compound  space group  system  theory  surface ionization potential (IP) [eV]
Ba3 Nb6 O26 Si4  P-62m  (0001) slab, Ba3O3-terminated, with 6 O beneath, from the bulk band edges  HSE06 hybrid DFT  4.33
C20H24N2O14Rb2  P-1  (001) slab, H-terminated, with HO2 beneath, from the bulk band edges  HSE06 hybrid DFT  6.28
Cd1 Po1  F-43m  (110) slab  r2SCAN+rVV10  5.05
K1 Li1 Te2 Zn1  C2/m  (100) slab, 12.0 Å film  HSE06 hybrid DFT  4.65
CH3NH3AsO2·H2O  P21  (101) surface, ending in half a plane of H over 2 H, N (out of HN) and C, from the bulk band edges  HSE06 hybrid DFT  5.19
Ba2 O8 Zr3  C2/m  (110) slab, 5.7 Å film  HSE06 hybrid DFT  5.93
rutile-type PdF2  P42/mnm  (100) slab, F-terminated, with Pd beneath, from the bulk band edges  HSE06 hybrid DFT  8.20
Na3AlH6  Fm-3m  (100) surface, ending in NaAlH4 over H, from the bulk band edges  r2SCAN meta-GGA  4.09
CdC10N2H8I2  Cmmm  (061) slab, terminated by 2 H (out of CdC2N2H4), with 2 H, half a layer of C8I2, CdC2N2H2 (out of CdC2N2H4) and 2 H beneath, from the bulk band edges  r2SCAN+rVV10  5.34
Cd2HgZn2Se5  R3m  (11-20) surface, 6.3 Å film  SG4  5.47
Li3Ca2PN4  P21/m  (201) surface  r2SCAN meta-GGA  2.50
GaAl2P3  P31m  (10-10) surface, 11.6 Å film  DFT (PBEsol)  5.67
Ba2 Ca1 F2 O2  I4/mmm  (001) slab, F-terminated, with Ba beneath, from the bulk band edges  HSE06 hybrid DFT  4.51
As1 P1 Pt1  P213  (210) slab, P-terminated, with half a layer of Pt, As, As and As beneath, from the bulk band edges  r2SCAN meta-GGA  5.43
Rh5 Sb5 Ta4  I-4  (110) slab, terminated by half a layer of Sb, with Rh beneath, from the bulk band edges  HSE06 hybrid DFT  4.95
Co1 Ge1 Te3  R-3  (0001) slab, terminated by 3 Te, with Ge beneath, from the bulk band edges  HSE06 hybrid DFT  5.04